Calculated properties

[r2SCAN] SnAuLa (space group P6_3/mmc): lightness in the CIE L*a*b* color space = 73, a* value = -1, b* value = 2, CIE 1976 a,b chroma = 2
[r2SCAN] Pt8Y (space group I4/mmm): lightness in the CIE L*a*b* color space = 83, a* value = 2, b* value = 7, CIE 1976 a,b chroma = 7
[r2SCAN] Ga2ZnLa3 (space group P-3m1): lightness in the CIE L*a*b* color space = 83, a* value = -5, b* value = 2, CIE 1976 a,b chroma = 5
[r2SCAN] CrAg6SiO8 (space group I4_1/amd): lightness in the CIE L*a*b* color space = 57, a* value = 6, b* value = -4, CIE 1976 a,b chroma = 7